Computed values

r²SCAN with independent particles and HSE06's gap, where absorption reaches 1 per μm run on CdCr₂Se₄ spinel, on the r2SCAN structure (remark: by direct transitions alone, 0.70 eV above the indirect gap) finished: calculated optical band gap = 1.96 eV [experimental value: band gap 1.32 eV (spinel)]